Calculated properties

DFT-PBEsol run on SnAuRhSc (space group I-4m2, #119) finished: conventional cell volume (8 atoms) = 140.1 Å³
DFT-PBEsol run on H2TaNbO6 (space group R-3, #148) finished: conventional cell volume (hexagonal axes) = 266.2 Å³, number of atoms in the cell = 30
DFT-r2SCAN run on Yb3Mg3Al2Sn (space group P-62m) finished: unit cell volume = 223.4 Å³, number of atoms in the cell = 9, volume per atom = 24.82 Å³
DFT-r2SCAN run on NiPtRhOs (space group Pmmm, #47) finished: conventional cell volume = 53.97 Å³, number of formula units Z = 1, volume per atom = 13.49 Å³
DFT-PBE run on SnCdO2 (space group Pm, #6) finished: unit-cell volume = 214.3 Å³, number of formula units Z = 3
DFT-r2SCAN run on ZnGeC (space group P-3m1) finished: conventional cell volume (Z = 4) = 178.4 Å³
EAM (force field) run on Al2NiTa (space group I-4m2, #119) (remark: doubtful: it relaxed to a cell whose proportions differ from the given one's by over 8%) finished: unit-cell volume (Z = 2) = 121.4 Å³
MACE-MPA-0 (machine-learned potential) run on Ti6SiC2 (space group P-6, #174) finished: volume of the unit cell = 113.6 Å³, number of atoms in the cell = 9
MACE-MPA-0 (machine-learned potential) run on Mo3W2NbC6 (space group P3m1, #156) finished: unit cell volume = 126.0 Å³, number of formula units Z = 1
r²SCAN+rVV10 run on Mo2Cs3Br9 (space group P6_3/mmc, #194) finished: cell volume = 917.0 Å³, number of atoms in the cell = 28
DFT-r2SCAN run on In4CuLiAs2S4 (space group Pmn2_1, #31) finished: cell volume (Z = 2) = 576.0 Å³, volume per atom = 24.00 Å³
GFN1-xTB (tight binding) run on PbSi3C2Ge2 (space group Cmm2, #35) finished: unit cell volume (16 atoms) = 276.4 Å³
r²SCAN+rVV10+SOC run on Pb2SrTe3 (space group Immm, #71) finished: unit cell volume (Z = 2) = 422.5 Å³
DFT-r2SCAN run on A15 Ta3Si (space group Pm-3n, #223) finished: volume of the unit cell (8 atoms) = 132.5 Å³, volume per atom = 16.56 Å³
DFT-r2SCAN run on Ti4Hf3Na2K3Te14 (space group P-3m1, #164) finished: cell volume V = 781.3 Å³, number of atoms in the cell = 26
SevenNet-0 (machine-learned potential) run on orthorhombic chromium orthovanadate (space group Cmcm, #63) finished: unit cell volume = 295.3 Å³, number of formula units Z = 4
DFT-r2SCAN run on K2VO6As (space group C2, #5) finished: unit cell volume (Z = 4) = 667.2 Å³
r²SCAN+rVV10 run on Mo3Te5 (space group C2/m, #12) finished: conventional cell volume (Z = 12) = 2470 Å³
DFT-HSE06 run on CaGeIn4S8 (space group R3m, #160) finished: unit cell volume (hexagonal axes) = 1013 Å³, number of formula units Z = 3
DFT-PBEsol run on Mn2Cd2O7 (space group Fd-3m, #227) finished: conventional cell volume = 934.3 Å³, number of formula units Z = 8, volume per atom = 10.62 Å³
DFT-r2SCAN run on Ti3HfSi4 (space group P2_1/m, #11) finished: unit cell volume = 245.4 Å³, number of formula units Z = 2
DFT-r2SCAN run on AlInSr4 (space group P-1, #2) finished: volume of the conventional unit cell = 499.6 Å³, number of formula units Z = 2
DFT-r2SCAN run on Y3AsSe2 (space group Immm) finished: unit cell volume (12 atoms) = 290.4 Å³
DFT-r2SCAN run on MgZrIrGa (space group F-43m) finished: unit cell volume (Z = 4) = 271.4 Å³, volume per atom = 16.96 Å³